Simulation summary

Within LDA+U, TiSiO4 [I41md] is found to have a unit cell volume (24 atoms) of 216.7 Å³.

Within r2SCAN-L, LaPtAuIn [No. 160] is found to have a unit cell volume (hexagonal axes) of 281.6 Å³ and a number of atoms in the cell of 12.